First-principles data

Crystal	Symmetry	Case	Method	Remark	Result
Mg2C3	Pnnm, orthorhombic	-	r2SCAN	-	hole Fröhlich mass 1.8 mₑ; Fröhlich effective mass for electrons 0.65 mₑ
BiSb3Te6	Cm, monoclinic	missing tellurium atom, 2a site at x = 0.77, y = 0, z = 0.59, growth conditions giving the lowest defect formation energy	r2SCAN+rVV10 with HSE06 band edges	further charges may be stable	defect formation energy at mid-gap 1.58 eV
CaS3	Aea2, orthorhombic	-	GLLB-SC	-	calculated bandgap energy 2.1 eV
HfTe	I41md	-	optB86b-vdW	-	lowest zone-center optical phonon frequency (negative if imaginary) 92.60 cm⁻¹
YCuC	C2/m	-	r2SCAN	-	EFG tensor eigenvalue Vzz for C -3.72 ×10²¹ V/m²; C quadrupolar asymmetry parameter ηQ 0.20
La2Pt4AlGe3	P-4m2, tetragonal	neutral missing platinum atom (site 1 of 3), calculated in a cell of 30 atoms	r2SCAN	-	average displacement of first-nearest-neighbor atoms away from the defect site 0.003 Å; greatest distance moved by any host atom 0.170 Å
Ba4SbTe2Cl	I4/mmm, tetragonal	-	N12	doubtful	mean electronic dielectric constant ε∞ 6.680; long-wavelength refractive index n∞ averaged over polarisation directions 2.585
NaLiHgTe2	I-4m2, tetragonal	-	r2SCAN	without LO-TO splitting	highest Γ-point phonon frequency 268 cm⁻¹